According to rVV10, CuZnO2 in P21/m, no. 11 has a volume of the conventional unit cell (Z = 2) of 92.50 Å³.